First-principles data

Calculations on YNiC in #131 with DFT (PBEsol) yield a fraction of the positive thermal expansion canceled by negative-Grüneisen modes at 300 K (PBEsol) of 2 %.